Within r²SCAN+rVV10, SnTe5 (C2/m) is found to have an absorptive part ε_2 of the interband dielectric function averaged from 800 to 2500 nm of 18.

Within LDA, CdSiPBi (I212121) is found to have a lowest zone-centre optic mode frequency (negative when imaginary) of 30.70 cm⁻¹.

cuprous tetrafluoroborate (P2_1/c) was studied in r2SCAN, where its F_vib including zero-point energy at 50 K equals 75 meV per atom, its F_vib including zero-point energy at 100 K equals 72 meV per atom, its F_vib including zero-point energy at 200 K equals 58 meV per atom, its F_vib including zero-point energy at 298 K equals 37 meV per atom, its F_vib including zero-point energy at 600 K equals -62 meV per atom and its F_vib including zero-point energy at 1000 K equals -247 meV per atom.

HfZr2NiRu2Al3 (Amm2) was studied in r2SCAN, where its (ρλ)_max (worst transport axis) equals 36.1 ×10⁻¹⁶ Ω m².

Within r2SCAN, Al3O3N (R-3m) (T = 600 K) is found to have a frequency ω at which the normalized cumulative κ_L reaches 50% of 148 cm⁻¹ and a frequency ω at which the normalized cumulative κ_L reaches 90% of 397 cm⁻¹.

TlVF3 (thallium vanadium fluoride) (P6_3/mmc) was studied in r2SCAN, where its formation energy equals -2.6 eV/atom.

Within r²SCAN+rVV10, Cs2AgPmI6 (cesium silver promethium iodide) (P-3m1) is found to have a formation energy of -1.5 eV/atom.

intermetallic Y2Pt7Al12 (P-6) was studied in r2SCAN, where its Y 4d electron count per atom (filled states) equals 2.0, its centre of gravity of the occupied Y 4d states with respect to the Fermi energy equals -2.77 eV, its Pt 5d electron count per atom (filled states) equals 9.0, its centre of gravity of the occupied Pt 5d states with respect to the Fermi energy equals -4.43 eV, its Al 3p electron count per atom (filled states) equals 2.2 and its centre of gravity of the occupied Al 3p states with respect to the Fermi energy equals -4.20 eV.

Within r2SCAN, Ti2TlC (P4/nmm) is found to have a mean atomic volume of 16 A^3/atom.

Ca4GeBr4 (C2/m) was studied in r²SCAN+rVV10, where its hole effective mass along [010] equals 0.26 m_e, its m* of holes at 7° from the normal to (100) equals 8.2 m_e and its hole effective mass at 7° from the c axis equals 12 m_e.

Rb2NbNiS4 (Fddd) was studied in r²SCAN+rVV10, where its electron effective mass m_e* along the b direction equals 34 m_e and its a-axis electron effective mass equals 38 m_e.

Zr2Ni2Si3 (zirconium nickel silicide) (Cmcm) (compare: mixture) was studied in LDA, where its DFT-LDA atomic volume equals 14.11 A^3/atom and its formation energy in the local density approximation equals -0.901 eV/atom.

intermetallic SrGaAl (P4/nmm) was studied in r2SCAN, where its interband contribution to ε_2 at 0.5 eV equals 14, its interband contribution to ε_2 at 0.75 eV equals 11, its interband contribution to ε_2 at 1 eV equals 7.7, its interband contribution to ε_2 at 1.25 eV equals 15, its interband contribution to ε_2 at 1.5 eV equals 25 and its interband contribution to ε_2 at 2 eV equals 32.

Within r²SCAN+rVV10, TlO2H (Cmc2_1) is found to have a mean atomic volume of 12 A^3/atom.

Within MACE-MPA-0 (machine-learned potential), NaAuBaSe2 (sodium gold barium selenide) (P2/c) is found to have a lowest zone-centre optic mode frequency (negative when imaginary) of 39.15 cm⁻¹.

Within TASK, wurtzite cadmium monosulfide (P6_3mc) (uniaxial strain ∥ [11-20]: -2%) is found to have a computed minimum vertical band gap of 2.652 eV. Experimentally, unstrained CdS (P63mc) has a band gap of 2.45 eV (298 K).

RhCu5 (P-3m1) was studied in PBEsol, where its formation energy equals 0.0 eV/atom.

Within HSE06, fluorine on the sulfur site (F_{S}) in AgMg2GaS4 (silver magnesium gallium sulfide) (I-42m) is found to have an ε(+/-) − E_v of 2.20 eV and an E_c − ε(+/-) of 1.07 eV.

The (101) face of BaGe2P2 (P4_2mc) (terminated by 2 Ge, with Ge and BaP2 beneath, from the bulk band edges) was studied in r2SCAN, where its CBM depth below vacuum equals 3.6 eV.

Within r2SCAN, Ba2Y2O5 (barium yttrium oxide) (C2/m) is found to have a frequency of the strongest IR mode of 246 cm⁻¹, a band strength A of the most intense IR absorption of 1920 km/mol, a total integrated IR intensity of 7130 km/mol and a highest infrared-active longitudinal optical mode frequency of 562 cm⁻¹.

LiK5Ge2O7 (P2_1/c) was studied in r²SCAN shifted to the HSE06 gap, where its refractive index n (λ → ∞) equals 1.62, its high-frequency dielectric constant ε_∞ equals 2.62, its real refractive index (589 nm) equals 1.64, its optical birefringence (λ → ∞) equals 0.015, its birefringence value (Δn) at λ = 589 nm equals 0.016 and its V_d equals 47.

intermetallic Ca2La3Pt2 (C2/m) was studied in r2SCAN, where its electronic DOS at the Fermi energy equals 0.70 per eV per atom.

Within r²SCAN+rVV10, Cs2NaGdBr6 (Fm-3m) is found to have an energy above the hull (EAH) of 0.0 meV per atom, an atomisation energy per atom of 3.68 eV/atom and a calculated density of 4.31 g/cc. Measurements on it find a density of 4.19 g/cm³.

Within r2SCAN, TlCe2CuS4 (thallium cerium copper sulfide) (Cmcm) is found to have a magnitude of the Ce spin magnetic moment with spin-orbit coupling of 0.98 Bohr magnetons.

Within r2SCAN, SrAu2GaGe (strontium gold gallium germanide) (P4/nmm) is found to have an ω_p of 5.20 eV, a Fermi velocity v_F (rms) of 7.37 ×10⁵ m/s, a ρ_0 × λ of 14.3 ×10⁻¹⁶ Ω m², a plasma frequency along the direction where it is lowest of 4.83 eV, a largest intraband plasma frequency of 5.37 eV and an electrical resistivity times electron mean free path (ρ·λ) for transport along the best axis of 12.8 ×10⁻¹⁶ Ω m².

Within HSE06, K2HgTe2 (I4/mmm) is found to have a computed minimum vertical band gap of 2.361 eV and a median optical transition energy E_med of 5.381 eV.

MnZnSb (P21/m) was studied in r2SCAN (remark: metallic, and in good metals electrons carry most of the heat), where its K/G equals 1.56, its compressional wave velocity equals 3.89 km s⁻¹, its S-wave velocity V_S equals 2.29 km s⁻¹, its Debye velocity equals 2.54 km s⁻¹, its Θ_D equals 283 K and its minimum lattice thermal conductivity equals 0.66 W/m-K.

B2 lead monosulfide (under 1.5 GPa pressure) was studied in PBEsol (remark: doubtful), where its density of electronic states g(E) within roughly 0.2 eV on either side of the Fermi level equals 0.352 states/eV per atom.

CaNiGe3 (I4mm) was studied in r2SCAN, where its volume-normalized absorption cross section of a small nanosphere in water (400–700 nm) equals 12 μm²/μm³ and its volume-normalized absorption cross section of a small nanosphere in water (700–1350 nm) equals 5.1 μm²/μm³.

Cm4VO4Se4 (C2/m) was studied in r2SCAN, where its computed E_g^dir equals 0.91 eV.

CsBiCuCl6 (cesium bismuth copper chloride) (C2) was studied in r²SCAN+U+rVV10, where its magnitude of the Cu spin magnetic moment with spin-orbit coupling equals 0.61 Bohr magnetons and its total m_s (with SOC) equals 1.00 μB per formula unit.

Within r2SCAN, MgFeIr6 (P4/mmm) is found to have a density of states at the Fermi energy including spin-orbit interaction of 0.86 per eV per atom and an atomisation energy per atom including spin-orbit effects of 5.70 eV/atom.